With TM, we obtain for Hf₂Pt₂Co₂ZnGa in P-4m2, No. 115 (+1.5% uniaxial strain along [110]) a magnetic moment per atom of 0.37 μB per atom.
With r2SCAN0, we obtain for Sr₂Hf₃O₈ in C2/m, No. 12 a magnetic moment per atom of 0.00 μB per atom.
Calculations on Ba₄Sc₃O₁₀ in I4/mmm, No. 139 with r²SCAN yield a magnetic moment per atom of 0.18 μB per atom.
With r²SCAN, we obtain for Zr₅CoPb₃ in P6₃/mcm, No. 193 a magnetic moment per atom of 0.07 μB per atom.
Calculations on Pb₂TeO₅ in C2/c, No. 15 with r2SCAN+rVV10 yield a magnetic moment per atom of 0.00 μB per atom.
Calculations on NiCu₃O₆ in Cmmm, No. 65 with vdW-DF yield a magnetic moment per atom of 0.22 μB per atom.
With r2SCAN+rVV10, we obtain for In8As7P in F-43m a magnetic moment per atom of 0.00 μB per atom.
With r2SCAN+rVV10, we obtain for C₇H₈CuN₄S₂ in P-1, No. 2 a magnetic moment per atom of 0.00 μB per atom.